First-principles data

According to PBE, cubic sodium antimonide has a total spin moment of 0.00 μB per formula unit.
At the HSE06 level, tetragonal ZnCdSi₂P₄ (I4̄) shows a net magnetisation per formula unit of 0.00 μ_B.
According to r2SCAN+SOC, tetragonal InFe₂MoN (P4/mmm) (remark: another spin order may be lower) has a net magnetisation per formula unit of 4.08 μ_B.
According to r²SCAN, orthorhombic Cs₃Sb₄ (Cmcm) has a net magnetic moment of 0.00 μB/formula unit.